crystal  space group  system  theory  remark  result
glassy aluminum magnesium oxynitride (Al₀.₅₃Mg₀.₄₇O₁.₁₀₂N₀.₁₀₉)  -  -  r2SCAN+rVV10  a learned potential made the glass; this method failed its lab check; its conductivities tend to be low  Allen-Feldman thermal conductivity (600 K) 1.75 W/(m K)
Li3IrH6  P-31m  -  DFT (r2SCAN)  -  density 3.54 g/cm³; energy above competing phases -120 meV/atom; cohesive energy 3.12 eV/atom
Mg3CoAl3Si2  P-62m  -  DFT (r2SCAN)  -  quadrupole coupling size (Co) 51.9 MHz; highest NQR line (Co) 11.1 MHz; field gradient Vzz (Al) 1.31 ×10²¹ V/m²; field gradient's asymmetry (Al) 0.92; quadrupole coupling size (Al) 4.64 MHz; highest NQR line (Al) 1.24 MHz
C₂H₆N₄NaO₄P  C2/c, no. 15  n-type carriers  r2SCAN + SOC  -  highest power factor over relaxation time (300 K) 6.6 ×10¹⁰ W/(m K² s); highest power factor over relaxation time (600 K) 14 ×10¹⁰ W/(m K² s); highest power factor over relaxation time (900 K) 18 ×10¹⁰ W/(m K² s)
Y₄Co₂InGa₃  Cm, no. 8  +3% [010] uniaxial strain  DFT (LDA)  -  calculated band gap 0.00 eV
CsNbN₂  Fd3̄m, no. 227  (1 1 1) face  DFT (r2SCAN)  -  surface ionization energy 2.65 eV
Hf₆C  P3̄1m, no. 162  -  DFT (PBEsol)  -  shear modulus 70 GPa; Young's modulus 178 GPa
potassium fluorotitanate  P6₃mc, no. 186  -  DFT (r2SCAN)  -  largest Pockels coefficient 0.62 pm/V; largest n3r 2.04 pm/V; largest n3r over the permittivity along the field 0.29 pm/V
Ba₂Mg₃In  R3̄m, no. 166  -  DFT (r2SCAN)  -  width of hyperbolic range 0.00 eV; mean interband ε2 from 800 to 2500 nm 40
VNi₂Pt  I4̄m2, no. 119  -  DFT (r2SCAN)  -  colour CIELAB (L*) 87; colour CIELAB (a*) -3; colour CIELAB (b*) -2; colour CIELAB (C*) 3
Nb₈RhSi₂Sb₄  I4̄2m, no. 121  -  DFT (r2SCAN)  -  interband ε2 (3 eV) 15; interband ε2 (5 eV) 12
AgAl₅  P3̄m1, no. 164  -  DFT (r2SCAN)  -  mean Bader basin volume (Ag) 19.0 Å³; mean Bader basin volume (Al) 15.6 Å³